According to r2SCAN, V2Cr3Li3S8 (space group No. 164) has a unit cell volume of 248.3 Å³, a number of formula units Z of 1 and a volume per atom of 15.52 Å³.